DFT results

Task: estimate the r²SCAN with HSE06 band edges result for the N_O defect in Ba2YTaO6 in Fm-3m, cubic (at the allowed chemical potentials that minimize its formation energy) (remark: further charges may be stable; The perfect crystal gains by a distortion that a defect or a carrier set off in another calculation, so it is probably unstable at 0 K, and these numbers are for the undistorted form).
Answer: formation energy for EF in the middle of the band gap 1.32 eV

Task: estimate the DFT-r2SCAN result for Be2SnSiP4 in I-4.
Answer: mean atomic volume 18.2 Å^3/atom

Q: What does DFT-r2SCAN give for Na5AgAs2S8 in Pm, monoclinic (+1.5% strain along [010], no Poisson relaxation)?
A: The mean nearest-neighbour distance is 2.367 Å, the minimum first-shell coordination distance d_min of Na is 2.694 Å and the maximum first-shell bond length around sodium is 2.816 Å.

Q: What does r²SCAN+rVV10 give for Ca4CdO5 in R-3m, rhombohedral?
A: The magnetization M is 0.00 μB/atom.

Task: estimate the r²SCAN+rVV10 result for CsFeTiSe3 in P21/m, monoclinic.
Answer: net magnetization 0.22 T and spin polarization at EF -99 %

Task: estimate the DFT-HSE06 result for a two-dimensional structure of SnMgSSe (in-plane strain: +2.25%, biaxial) (remark: doubtful).
Answer: valence band maximum below the vacuum level 6.20 eV

Q: What does r²SCAN+rVV10 give for C18H14N4O2 in P-1?
A: The n(N 2p) per atom summed over filled states is 3.7 and the occupied N 2p band center relative to the valence band maximum is -4.54 eV.

Task: estimate the r²SCAN+rVV10 result for Fm-3m Ag(111) on P-3m1 CaCd2P2(10-11), fit 3.
Answer: shortest film–substrate distance 2.68 Å and interface dipole 1.02 eV